Computed values

Stillinger-Weber (force field) run on CdZn4SSe4 (R3m) finished: cell volume (hexagonal axes) = 693.6 Å³, number of formula units Z = 3
r²SCAN+rVV10 run on orthorhombic InCd2AgSe4 (Pmn2_1) finished: cell volume = 448.5 Å³, number of formula units Z = 2, volume per atom = 28.03 Å³